CaCu3Pt4O12 [Im-3] | r2SCAN+U | volume of the unit cell (40 atoms): 422.8 Å³
Nb3W3Mo3MnFe2 [Imm2] | DFT-HSE06 (remark: doubtful) | volume of the unit cell (Z = 2): 374.0 Å³ | volume per atom: 15.58 Å³
NaRe2O6 [Fm-3m] | DFT-r2SCAN | volume of the unit cell (36 atoms): 436.0 Å³
CePtZn [Pnma] | DFT-r2SCAN | volume of the unit cell (Z = 4): 247.1 Å³ | volume per atom: 20.59 Å³
MgZrN2 [P-6m2] | r2SCAN+rVV10 | volume of the unit cell: 52.40 Å³ | number of atoms in the cell: 4
Ti6CuTe2 [P-62m] | DFT-r2SCAN | volume of the unit cell (9 atoms): 158.5 Å³
Li3Nd3Mo2O12 [Ia-3d] | DFT-r2SCAN | volume of the unit cell: 1934 Å³ | number of atoms in the cell: 160 | volume per atom: 12.09 Å³
Al2PAs [P3m1] | DFT-PBEsol | volume of the unit cell: 86.81 Å³ | number of formula units Z: 1 | volume per atom: 21.70 Å³
BaZrS2F2 [P4mm] | DFT-PBEsol | volume of the unit cell: 103.8 Å³ | number of atoms in the cell: 6
ScInGaN3 [C2/m] | PET-OMat-S (machine-learned potential) | volume of the unit cell (Z = 4): 277.9 Å³
CsMg4AsP2 [P4/mmm] | r2SCAN+rVV10 | volume of the unit cell (8 atoms): 204.0 Å³
ScTiCu4GeAl [P4/mmm] | DFT-r2SCAN | volume of the unit cell: 111.4 Å³ | number of formula units Z: 1 | volume per atom: 13.93 Å³
MgHfSe3 [Cmc2_1] | r2SCAN+rVV10 | volume of the unit cell (Z = 4): 488.6 Å³
La2Y3Se4 [Immm] | r2SCAN+rVV10 | volume of the unit cell: 487.6 Å³ | number of formula units Z: 2
La5ScO9 [P3m1] | PET-OMat-S (machine-learned potential) | volume of the unit cell: 236.3 Å³ | number of formula units Z: 1
MoFe2B4 [Immm] | DFT-PBEsol | volume of the unit cell: 113.2 Å³ | number of atoms in the cell: 14
HfTi2GeO8 [P2/m] | MACE-MPA-0+D3(BJ) (machine-learned potential) | volume of the unit cell (12 atoms): 129.1 Å³ | volume per atom: 10.76 Å³
Sm4Fe3Sn8 [Pmm2] | DFT-PBE | volume of the unit cell (Z = 1): 362.9 Å³
PtCo8 [I4/mmm] | DFT-r2SCAN | volume of the unit cell (Z = 2): 205.7 Å³
rock-salt yttrium monosulfide | PET-MAD-S 1.6 (machine-learned potential) | volume of the unit cell: 169.4 Å³ | number of formula units Z: 4 | volume per atom: 21.18 Å³
NbPt [P4/mmm] | r2SCAN-L | volume of the unit cell: 32.77 Å³ | number of atoms in the cell: 2 | volume per atom: 16.39 Å³
Y5Ru2O12 [C2/m] | SevenNet-l3i5 (machine-learned potential) | volume of the unit cell: 508.0 Å³ | number of atoms in the cell: 38
CaLaSi2 [Pmmn] | DFT-r2SCAN | volume of the unit cell (8 atoms): 198.6 Å³ | volume per atom: 24.83 Å³
Mg3BeS2Se2 [R3m] | DFT-PBEsol | volume of the unit cell (hexagonal axes): 529.5 Å³ | number of formula units Z: 3
Hg2SSe [Amm2] | rVV10 | volume of the unit cell (8 atoms): 198.7 Å³ | volume per atom: 24.84 Å³
Ge5MgSe4Te2 [Pmm2] | DFT-PBEsol | volume of the unit cell (12 atoms): 276.5 Å³
CsAgBr2 [P4/mmm] | DFT-r2SCAN | volume of the unit cell: 149.4 Å³ | number of formula units Z: 1
Na4ZnAs2 [R-3m] | DFT-r2SCAN | volume of the unit cell (hexagonal axes): 561.1 Å³ | number of atoms in the cell: 21
MgAu3 [I4/mmm] | DFT-PBEsol | volume of the unit cell (Z = 2): 135.4 Å³
Y2SnSe4 [Fd-3m] | r2SCAN+rVV10 | volume of the unit cell: 1718 Å³ | number of atoms in the cell: 56
NbZr3O8 [R-3m] | DFT-PBEsol | volume of the unit cell (hexagonal axes): 383.2 Å³ | number of formula units Z: 3
Sc2AgGa [P4/mmm] | r2SCAN+SOC | volume of the unit cell (Z = 1): 77.28 Å³